* Mg₂B₂₄C (P4̄n2, tetragonal), vacancy on the carbon sublattice: HSE06 (+2/+1) level relative to the valence band maximum 0.85 eV, (+2/+1) level's depth below the conduction band minimum 2.54 eV, (−3/−4) level relative to the valence band maximum 3.22 eV, (−3/−4) level's depth below the conduction band minimum 0.17 eV
* ordered In₀.₁₂₅Ga₀.₈₇₅As (F4̄3m, cubic), arsenic-site oxygen, at (0.13, 0.13, 0.13) on a 16e lattice site: r2SCAN with HSE06 band edges (+1/−1) level relative to the valence band maximum 0.75 eV, (+1/−1) level's depth below the conduction band minimum 0.30 eV
* monoclinic HfO₂ (P2₁/c, monoclinic), sodium interstitial: HSE06 (remark: further charges may be stable) (+1/0) level relative to the valence band maximum 5.38 eV, donor ionization energy (+1/0) 0.33 eV
* SiO₂ glass, silicon-site molybdenum, mean across sites: r²SCAN (remark: the same calculation in HSE06 failed its lab check; a learned potential made the glass) (+2/+1) level relative to the valence band maximum 0.74 eV, (+1/0) level relative to the valence band maximum 2.61 eV, acceptor ionization energy (0/−1) 4.97 eV
* Cu₂CdSiTe₂S₂ (Fmm2, orthorhombic), sulfur-site nitrogen: r2SCAN with HSE06 band edges acceptor ionization energy (0/−1) 0.05 eV, (0/−1) level's depth below the conduction band minimum 1.12 eV
* silver cadmium aluminum oxide (AgCd₂AlO₄) (I4̄2m, tetragonal), vacancy on the oxygen sublattice: DD-RSH-CAM (remark: further charges may be stable) (+2/0) level relative to the valence band maximum 1.78 eV, (+2/0) level's depth below the conduction band minimum 0.68 eV
* CsSbPo₂ (P2₁/c, monoclinic), cesium self-interstitial: r2SCAN+rVV10 with HSE06 band edges (+1/0) level relative to the valence band maximum 0.74 eV, donor ionization energy (+1/0) 0.01 eV
* potassium silver arsenide (K₃Ag₃As₂) (R3̄m, rhombohedral), silver-site gadolinium: r2SCAN+rVV10 with HSE06 band edges (remark: 4f levels left out) (+2/+1) level relative to the valence band maximum 0.32 eV, (+2/+1) level's depth below the conduction band minimum 1.31 eV, (+1/0) level relative to the valence band maximum 1.14 eV, donor ionization energy (+1/0) 0.50 eV